DFT (r2SCAN) predicts that La3IrSn3Ge2 (P-62m, no. 189) has an ω_p of 2.95 eV, a Fermi-surface rms average of v_F of 3.88 ×10⁵ m/s, a ρ·λ of 24.7 ×10⁻¹⁶ Ω m², a ħω_p,min of 2.12 eV, a max. plasma freq. of 3.29 eV and a product of resistivity and electron mean free path along the most favourable axis of 22.1 ×10⁻¹⁶ Ω m².